{"compound": "Au2In2Se3S", "space_group": "C2", "method": "r2SCAN+rVV10", "atomic volume [Å³ per atom]": 25.9}
{"compound": "In2AlSbSe6", "space_group": "C2/c", "method": "r2SCAN+rVV10", "single-layer ionisation potential [eV]": 5.92, "single-layer electron affinity [eV]": 4.09, "monolayer thickness excluding van der Waals radii [Å]": 3.46, "interlayer spacing in the crystal [Å]": 6.28, "shortest distance between atoms in adjacent layers [Å]": 3.68}
{"compound": "NH₄OCN", "space_group": "P4/nmm", "method": "r2SCAN+rVV10 shifted to the HSE06 gap", "index of refraction at 589 nm for light polarized perpendicular to the c-axis": 1.48, "RI at 589 nm (along c)": 1.88}
{"compound": "SrYOsO₆", "space_group": "P3̄1c", "method": "DFT-r2SCAN", "DOS(EF) (with SOC) [per eV per atom]": 0.41}
{"compound": "chalcopyrite MgGeAs₂", "method": "AK13", "electron effective mass m* [m0]": 0.22}
{"compound": "K₂LaReN₄", "space_group": "I4̄", "method": "DFT-HSE06", "remark": "doubtful: it relaxed to a cell whose proportions differ from the given one's by over 8%", "theoretical band gap [eV]": 3.00}
{"compound": "In4AlGaF12", "space_group": "C2/m", "method": "BLYP", "remark": "doubtful: the gap is so narrow that the bands may be crossed or inverted", "theoretical band gap [eV]": 0.08}
{"compound": "MgNi3H6", "space_group": "R-3m", "method": "DFT-r2SCAN", "net magnetization [μB per atom]": 0.00}
{"compound": "YZrCu₂Ga₂", "space_group": "P6̄m2", "method": "DFT-r2SCAN", "theoretical band gap [eV]": 0.00}
{"compound": "ternary skutterudite Ge₃Ir₂Se₃", "space_group": "R3̄", "method": "r2SCAN+rVV10", "E_f [eV/atom]": -0.52}
{"compound": "Na2Li(NH2)3", "space_group": "P42/m", "system": "V on Li's site", "method": "r2SCAN with HSE06 band edges", "remark": "further charges may be stable", "number of unpaired electrons in the +3 charge state": 1, "number of unpaired electrons in the +2 charge state": 2, "number of unpaired electrons in the +1 charge state": 3, "number of unpaired electrons in the 0 charge state": 4}
{"compound": "Ag₂Ga₂Bi", "space_group": "I4/mmm", "method": "DFT-r2SCAN", "principal EFG component Vzz at the Ag site [×10²¹ V/m²]": -4.28, "quadrupole asymmetry parameter for silver": 0.00, "principal EFG component Vzz at the Ga site [×10²¹ V/m²]": 1.47, "quadrupole asymmetry parameter for gallium": 0.00, "magnitude of the Ga quadrupole coupling constant [MHz]": 6.08, "highest NQR transition frequency for Ga [MHz]": 3.04}